| formula | space group | system | theory | depth of the deepest CTL from the closest band edge (HSE06 hybrid functional) [eV] |
|---|---|---|---|---|
| SbAsSe3 | Pnma | arsenic self-interstitial (As_i) | the study of a defect in HSE06 (with r2SCAN+rVV10's lattice and size correction) | 0.36 |